Calculated properties

Crystal, Symmetry, Method, Remark, Magnetic moment [μB per formula unit]
Co4Ni, Immm, MVS, -, 7.94
Au2SbI, P21/m, r2SCAN+rVV10, -, 0.00
Sr2RuFeO6, Fm-3m, DFT-r2SCAN, other calculations of this phase find no net moment, 7.98
Cs2B4O7, P-1, r2SCAN+rVV10, -, 0.00